Calculated properties

Task: estimate the DFT-r2SCAN result for AlIn₄Ag₃Sr₂ (P4̄m2).
Answer: reflectance (λ = 450 nm) 49 %, reflectance (λ = 550 nm) 57 %, reflectance (λ = 633 nm) 61 % and reflectance (λ = 650 nm) 61 %

Q: What does DFT-r2SCAN give for Pt₂PdSr (R3̄m)?
A: The reflectance (λ = 450 nm) is 55 %, the reflectance (λ = 550 nm) is 61 %, the reflectance (λ = 633 nm) is 64 % and the reflectance (λ = 650 nm) is 64 %.

Task: estimate the DFT-r2SCAN result for ZnFeZr (Imma).
Answer: reflectance (λ = 450 nm) 51 %, reflectance (λ = 550 nm) 54 %, reflectance (λ = 633 nm) 54 % and reflectance (λ = 650 nm) 55 %

Q: What does DFT-r2SCAN give for RuTaSi (P6̄2m)?
A: The reflectance (λ = 450 nm) is 56 %, the reflectance (λ = 550 nm) is 57 %, the reflectance (λ = 633 nm) is 55 % and the reflectance (λ = 650 nm) is 55 %.

Task: estimate the DFT-r2SCAN result for Zn₃Ag₅ (Cmmm).
Answer: reflectance (λ = 450 nm) 70 %, reflectance (λ = 550 nm) 72 %, reflectance (λ = 633 nm) 85 % and reflectance (λ = 650 nm) 87 %

Task: estimate the DFT-r2SCAN result for AuPtMg₂Sr (I4mm).
Answer: reflectance (λ = 450 nm) 48 %, reflectance (λ = 550 nm) 67 %, reflectance (λ = 633 nm) 65 % and reflectance (λ = 650 nm) 63 %

Task: estimate the DFT-r2SCAN result for Y₈P₃S₄ (C2/m).
Answer: reflectance (λ = 450 nm) 22 %, reflectance (λ = 550 nm) 22 %, reflectance (λ = 633 nm) 42 % and reflectance (λ = 650 nm) 47 %

Task: estimate the DFT-r2SCAN result for SrBaGe₃ (Cmmm).
Answer: reflectance (λ = 450 nm) 37 %, reflectance (λ = 550 nm) 37 %, reflectance (λ = 633 nm) 37 % and reflectance (λ = 650 nm) 38 %

Task: estimate the DFT-r2SCAN result for PdRh₂La₂ (Immm).
Answer: reflectance (λ = 450 nm) 54 %, reflectance (λ = 550 nm) 55 %, reflectance (λ = 633 nm) 55 % and reflectance (λ = 650 nm) 54 %

Task: estimate the DFT-r2SCAN result for ZnRhSc₂ (Fm3̄m).
Answer: reflectance (λ = 450 nm) 37 %, reflectance (λ = 550 nm) 30 %, reflectance (λ = 633 nm) 38 % and reflectance (λ = 650 nm) 40 %

Q: What does DFT-r2SCAN give for V₆HfP₄ (P6̄m2)?
A: The reflectance (λ = 450 nm) is 52 %, the reflectance (λ = 550 nm) is 54 %, the reflectance (λ = 633 nm) is 55 % and the reflectance (λ = 650 nm) is 54 %.

Q: What does DFT-r2SCAN give for AlPd₆Sr₂P (R3̄m)?
A: The reflectance (λ = 450 nm) is 49 %, the reflectance (λ = 550 nm) is 49 %, the reflectance (λ = 633 nm) is 50 % and the reflectance (λ = 650 nm) is 50 %.